## orthorhombic VPd2 (space group Cmcm, No. 63)
DFT-r2SCAN results
cell volume V: 171.5 Å³
number of atoms in the cell: 12

## trigonal potassium monoxide (space group P-3m1, No. 164)
r2SCAN+rVV10 results
volume of the conventional unit cell (Z = 1): 71.43 Å³

## marcasite iron disulphide (space group Pnnm, No. 58)
DFT-PBEsol results
cell volume V (6 atoms): 78.07 Å³

## tetragonal KReO2F4 (space group P-42_1m, No. 113)
r2SCAN+rVV10 results
volume of the unit cell: 276.0 Å³
number of formula units Z: 2

## trigonal WMoS3Te (space group P3m1, No. 156)
r2SCAN+D3(BJ) results
unit cell volume: 117.2 Å³
number of formula units Z: 1

## tetragonal CuAl3P2Te2 (space group P-4m2, No. 115)
MACE-MPA-0 (machine-learned potential) results
unit cell volume: 193.4 Å³
number of atoms in the cell: 8
volume per atom: 24.18 Å³

## monoclinic Sr2Ca2Mg2P2BiSb (space group Cm, No. 8)
DFT-r2SCAN results
unit-cell volume (20 atoms): 580.2 Å³

## tetragonal K2HgO2 (space group I4/mmm, No. 139)
DFT-r2SCAN results
cell volume: 213.3 Å³
number of formula units Z: 2
volume per atom: 21.33 Å³

## tetragonal B2PAs (space group I-42d, No. 122)
DFT-PBEsol results
unit-cell volume: 200.6 Å³
number of formula units Z: 4

## tetragonal RhPt6Sb (space group P4/mmm, No. 123)
DFT-r2SCAN results
cell volume: 126.5 Å³
number of formula units Z: 1

## tetragonal K2ZnO2 (space group I4/mmm, No. 139)
OFR2 results
unit-cell volume: 196.0 Å³
number of atoms in the cell: 10

## Ta3W4 (space group I4/mmm)
DFT-r2SCAN results
unit cell volume (14 atoms): 233.1 Å³

## tetragonal Li2ZnGeTe4 (space group I-4, No. 82)
DFT-r2SCAN results
cell volume V: 479.4 Å³
number of formula units Z: 2

## monoclinic Sn2Si3Ge3 (space group Pm, No. 6)
DFT (LDA) results
volume of the unit cell: 188.2 Å³
number of formula units Z: 1
volume per atom: 23.53 Å³

## orthorhombic Mo2RhPt (space group Pmmm, No. 47)
PET-OMat-S (machine-learned potential) results
volume of the unit cell (4 atoms): 60.22 Å³

## trigonal Nb4CSb2P (space group P-3m1, No. 164)
DFT-HSE06 results
volume of the conventional unit cell: 136.7 Å³
number of atoms in the cell: 8